Crystal  Symmetry  Case  Theory  Remark  Result
orthorhombic gold phosphide AuP  Imma  -  r2SCAN meta-GGA  -  C44 54.7 GPa; C55 10.6 GPa; C66 21.1 GPa
wurtzite gallium phosphide  P63mc  P-on-Ga antisite  HSE06 hybrid DFT  further charges may be stable  (0/+2) CTL above the VBM 0.99 eV; (0/+2) CTL below the CBM 1.18 eV; (-1/0) CTL above the VBM 1.96 eV; (-1/0) CTL below the CBM 0.20 eV
orthorhombic ErIrGa intermetallic  Pnma  neutral vacant Ga site, Ga-rich growth conditions  r2SCAN meta-GGA  -  unrelaxed defect formation energy 2.66 eV; change in the non-4f part of the net moment 0.0 Bohr magnetons
monoclinic potassium lithium thallium iodide K2LiTl3I6  C2/m  -  r²SCAN+rVV10  -  average Bader charge of K 0.82 e; average Bader charge of Li 0.92 e; average Bader charge of Tl 0.59 e; average Bader charge of I -0.72 e
CuTaNbTe4  Pm  -  r2SCAN meta-GGA  -  imaginary dielectric function ε_2 (interband only) at 3 eV 11; imaginary dielectric function ε_2 (interband only) at 5 eV 11
rhombohedral Na3TaSeS3  R3c  -  r²SCAN+rVV10  -  calculated band gap E_g 2.46 eV
cubic aluminum titanium nitride AlTi3N4  Pm-3m  -  r2SCAN meta-GGA  -  pressure coefficient of the highest-frequency mode 3.4 cm-1/GPa; Grüneisen parameter of the highest-frequency mode 1.65; smallest Gruneisen parameter of phonon modes at 50 cm-1 and above 1.08; incompressibility 286 GPa
monoclinic potassium manganese indium chloride KMn2InCl8  C2/m  -  r²SCAN+U+rVV10 shifted to the HSE06 gap  -  photon energy at which the direct absorption coefficient reaches 1 μm⁻¹ 4.15 eV; calculated absorption onset energy minus bandgap 0.35 eV; photon energy at which the direct absorption coefficient reaches 10 μm⁻¹ 4.79 eV; direct optical absorption coefficient α at λ = 589 nm 0.00 per μm; photovoltaic efficiency limit of a 0.5 μm film from direct optical transitions 0.0 %
orthorhombic indium gallium aluminum nitride InGaAlN3  Cmc21  -  AM05  -  CBM effective mass 0.18 m0
Ta4Rh5Sb5  I-4  (110) surface, ending in Rh over TaSb, from the bulk band edges  r2SCAN meta-GGA  -  E_vac − E_VBM 4.74 eV
tetragonal Tl8SeSBr4  I-4  -  r2SCAN meta-GGA  -  calculated band gap E_g 1.60 eV
tetragonal scheelite lutetium niobate  -  O interstitial  r²SCAN with HSE06 band edges  -  zero-phonon line for electron capture in charge state 0 2.69 eV; classical CC-diagram barrier to nonradiative electron trapping by a defect of charge 0 0.02 eV